First-principles data

According to DFT (r2SCAN), tetragonal SrCu2Zn2 in I4/mmm, No. 139 has a volume of the unit cell of 186.4 Å³ and a number of atoms in the cell of 10.

At the hybrid DFT (HSE06) level, CaHfO3 in I4/mcm shows a volume of the unit cell of 259.6 Å³ and a number of atoms in the cell of 20.

According to r2SCAN+U, orthorhombic AgV2O6 in Pbcn, No. 60 has a volume of the unit cell of 393.5 Å³ and a number of atoms in the cell of 36.

According to MACE-MPA-0 (machine-learned potential), trigonal W2NbC3 in P-3m1, No. 164 has a volume of the unit cell of 64.59 Å³, a number of atoms in the cell of 6 and a volume per atom of 10.76 Å³.